Calculated properties

Crystal	Symmetry	Functional	Result
Y5AuZn2	I4/mcm	DFT-r2SCAN	N_4d(E$_{F}$) of Y in states/(eV·Y atom) 1.21; N_5d(E$_{F}$) of Au in states/(eV·Au atom) 0.077; N_3d(E$_{F}$) of Zn in states/(eV·Zn atom) 0.014
Ba$_{3}$Pd$_{4}$Sn$_{2}$	C2/m, no. 12	DFT-r2SCAN	N_5d(E$_{F}$) of Ba in states/(eV·Ba atom) 0.44; N_4d(E$_{F}$) of Pd in states/(eV·Pd atom) 0.27; N_5s(E$_{F}$) of Sn in states/(eV·Sn atom) 0.057; N_5p(E$_{F}$) of Sn in states/(eV·Sn atom) 0.91
CaSc$_{2}$Pd$_{4}$Ge$_{4}$	Immm, no. 71	DFT-r2SCAN	N_3d(E$_{F}$) of Ca in states/(eV·Ca atom) 0.20; N_3d(E$_{F}$) of Sc in states/(eV·Sc atom) 0.42; N_4d(E$_{F}$) of Pd in states/(eV·Pd atom) 0.17; N_4s(E$_{F}$) of Ge in states/(eV·Ge atom) 0.012; N_4p(E$_{F}$) of Ge in states/(eV·Ge atom) 0.32
TaAl$_{10}$	Fd$\bar{3}$m, no. 227	DFT-r2SCAN	N_5d(E$_{F}$) of Ta in states/(eV·Ta atom) 0.52; N_3p(E$_{F}$) of Al in states/(eV·Al atom) 0.24
AgGa$_{5}$Al$_{2}$	P1, no. 1	DFT-r2SCAN	N_4d(E$_{F}$) of Ag in states/(eV·Ag atom) 0.071; N_4s(E$_{F}$) of Ga in states/(eV·Ga atom) 0.10; N_4p(E$_{F}$) of Ga in states/(eV·Ga atom) 0.26; N_3p(E$_{F}$) of Al in states/(eV·Al atom) 0.21
SrPdP2	Cmcm	DFT-r2SCAN	N_4d(E$_{F}$) of Sr in states/(eV·Sr atom) 0.14; N_4d(E$_{F}$) of Pd in states/(eV·Pd atom) 0.26; N_3p(E$_{F}$) of P in states/(eV·P atom) 0.33
Y$_{2}$Se	P$\bar{3}$m1, no. 164	r²SCAN+rVV10	N_4d(E$_{F}$) of Y in states/(eV·Y atom) 0.70; N_4p(E$_{F}$) of Se in states/(eV·Se atom) 0.067
La$_{2}$AgGa$_{3}$	Fmmm, no. 69	DFT-r2SCAN	N_5d(E$_{F}$) of La in states/(eV·La atom) 1.06; N_4f(E$_{F}$) of La in states/(eV·La atom) 0.088; N_4d(E$_{F}$) of Ag in states/(eV·Ag atom) 0.076; N_4s(E$_{F}$) of Ga in states/(eV·Ga atom) 0.009; N_4p(E$_{F}$) of Ga in states/(eV·Ga atom) 0.50
MgTi4Se8	R-3m	DFT-r2SCAN	N_3d(E$_{F}$) of Ti in states/(eV·Ti atom) 1.29; N_4p(E$_{F}$) of Se in states/(eV·Se atom) 0.091
Ti5Ru4Au	P4/mmm	DFT-r2SCAN	N_3d(E$_{F}$) of Ti in states/(eV·Ti atom) 0.60; N_4d(E$_{F}$) of Ru in states/(eV·Ru atom) 0.17; N_5d(E$_{F}$) of Au in states/(eV·Au atom) 0.15
La$_{4}$IrCu$_{3}$	Pmm2, no. 25	DFT-r2SCAN	N_5d(E$_{F}$) of La in states/(eV·La atom) 1.04; N_4f(E$_{F}$) of La in states/(eV·La atom) 0.099; N_5d(E$_{F}$) of Ir in states/(eV·Ir atom) 0.25; N_3d(E$_{F}$) of Cu in states/(eV·Cu atom) 0.075
CuAuZn2	Pmmn	DFT-r2SCAN	N_3d(E$_{F}$) of Cu in states/(eV·Cu atom) 0.080; N_5d(E$_{F}$) of Au in states/(eV·Au atom) 0.063; N_3d(E$_{F}$) of Zn in states/(eV·Zn atom) 0.006